Task: estimate the r2SCAN with HSE06 band edges result for Ba vacancy in BaMg(CO3)2 in R-3 (remark: further charges may be stable).
Answer: transition level ε(-/2-) measured from the VBM 1.96 eV and transition level ε(-/2-) measured down from the CBM 4.30 eV

Task: estimate the r2SCAN with HSE06 band edges result for the point defect V(Ba) in rhombohedral Ba4Nb2TeO12 in #160 (crystallographic site 3a located at 0, 0, 0.15).
Answer: transition level ε(2+/+) measured from the VBM 1.03 eV, transition level ε(2+/+) measured down from the CBM 3.40 eV, transition level ε(-/2-) measured from the VBM 1.04 eV and transition level ε(-/2-) measured down from the CBM 3.39 eV

Task: estimate the DFT-r2SCAN result for As on Si's site next to interstitial N in 4H-SiC in P63mc.
Answer: transition level ε(2+/+) measured from the VBM -0.10 eV and transition level ε(+/0) measured from the VBM 1.32 eV

Task: estimate the DFT-HSE06 result for the point defect H(i) in zinc blende CdS in #216.
Answer: transition level ε(+/0) measured from the VBM 2.08 eV and transition level ε(+/0) measured down from the CBM 0.03 eV